DFT results

DFT (r2SCAN) gives a neutral Nb vacancy in sulvanite Cu3NbS4 (P-43m) (Nb-rich) a formation energy of the unrelaxed defect of 7.29 eV and a total magnetic moment change ΔM of 1 μB. HSE06 + spin-orbit coupling predicts that CuIn2AsS2 (I-4m2) has a maximum hole effective mass over all directions of 0.93 m_e, a m*_DOS,h of 1.2 m_e and a N_v at 300 K of 3.5e+19 cm^-3. DFT (r2SCAN) gives GaNbO4 (Pnc2, No. 30) a bulk modulus B of 200 GPa. r2SCAN+rVV10 predicts that HgIn4Te3 (Pmn2_1, No. 31) has an average Hg Bader charge of -0.50 e, an average In Bader charge of 0.65 e and an average Te Bader charge of -0.70 e. DFT (PBEsol) predicts that Co4ZnGa3 (P4/mmm, No. 123) has a computed band gap of 0.00 eV. DFT (r2SCAN) gives CoAl(BO3)2 (R32, No. 155) (spin-unpolarized) a calculated density of 4.30 g/cm³ and a cohesion energy of 6.19 eV per atom. DFT (r2SCAN) predicts that Sr2LuNbO6 double perovskite has a 1D u_rms(Sr) at 0 K of 0.042 angstrom, a 1D u_rms(Lu) at 0 K of 0.029 angstrom, a 1D u_rms(Nb) at 0 K of 0.031 angstrom and a 1D u_rms(O) at 0 K of 0.060 angstrom. DFT (r2SCAN) gives MnFeAs2 (C2/m, No. 12) a volume per atom of 16.2 A^3/atom. r2SCAN+rVV10 predicts that Mn3Se2S4 (P3m1, No. 156) has a calculated density of 4.34 g/cm³. DFT (r2SCAN) gives Ca2TlIn (Fm-3m, No. 225) a net spin moment of 0.00 μB/atom. DFT (r2SCAN) gives Mg2TaIr3 (Cmmm, No. 65) a worst-axis ρ_0λ of 78.0 ×10⁻¹⁶ Ω m². r2SCAN shifted to the HSE06 gap predicts that KIn2F7 (Immm) has an a-axis refractive index at 589 nm of 1.48, a refractive index for 589 nm light polarised parallel to the b-axis of 1.47 and a RI at 589 nm (along c) of 1.48. DFT (r2SCAN) predicts that Co2ZnGa (P4/mmm) has an average QTAIM atomic volume of Co of 12.0 Å3, an average QTAIM atomic volume of Zn of 11.1 Å3 and an average QTAIM atomic volume of Ga of 12.0 Å3. DFT (r2SCAN) gives orthorhombic Co2Si (T = 300 K) a median heat-carrier MFP of 24 nm, a median group velocity of heat-carrying phonons of 3.4 km/s and a median relaxation time τ of the heat carriers of 6.2 ps. DFT (r2SCAN) gives Zr4TiAl3 (Fmmm, No. 69) a computed band gap of 0.00 eV. DFT (r2SCAN) gives MgAu2(SO4)4 (Fdd2, No. 43) a gold 5d occupation number per atom of 8.9, a centroid of the occupied Au 5d PDOS (E_VBM = 0) of -3.33 eV, a sulfur 3p occupation number per atom of 1.2, a centroid of the occupied S 3p PDOS (E_VBM = 0) of -6.28 eV, an oxygen 2p occupation number per atom of 4.8 and a centroid of the occupied O 2p PDOS (E_VBM = 0) of -3.19 eV. DFT (r2SCAN) gives Y2ZrRhPt2Zn3 (Amm2, No. 38) a G-modulus of 32.9 GPa, a modulus of elasticity of 90.4 GPa, a Poisson's ratio ν of 0.37, a calculated density of 9.48 g/cm³, a B of 119 GPa and a universal elastic anisotropy index of 0.71. r2SCAN+rVV10 shifted to the HSE06 gap predicts that Ba2Ac2S5 (Cmce) has a direct absorption edge (α = 1 μm⁻¹) of 3.14 eV, a computed absorption onset relative to the band gap of 0.10 eV, a direct absorption edge (α = 10 μm⁻¹) of 4.07 eV, a direct contribution to the absorption coefficient at 589 nm of 0.00 per μm and an ideal solar cell efficiency for a 0.5 μm thick absorber with direct absorption only of 2.7 %. SCAN predicts that Ta2WMo (P4mm, No. 99) has a volume per atom of 16.4 A^3/atom. DFT (r2SCAN) gives a neutral Pt vacancy (site 3 of 3) in Pt5In (C2/m) (36-atom cell) a density of electronic states g(E) within roughly 0.4 eV on either side of the Fermi level of 0.814 states/eV per atom. DFT (r2SCAN) predicts that the (01-11) surface plane of Ni2In3 (P-3m1, No. 164) (spin-unpolarized) has a surface energy σ of 1.12 J m⁻². DFT (r2SCAN) gives CrMnB4 (Immm) an ε′(633 nm) of 4.3 and an absorptive part ε_2 of the complex permittivity for 633 nm light of 17. DFT (r2SCAN) gives SrRhF6 (Fm-3m) an energy above the convex hull of 53 meV/atom, a cohesion energy of 4.23 eV per atom and a calculated density of 3.15 g/cm³. r2SCAN with the coupling to phonons predicts that MgZr8 (Cmcm, No. 63) (spin-orbit: if heavy) has a Sommerfeld constant from r2SCAN with any spin-orbit coupling correction included of 24.49 mJ/(mol K²).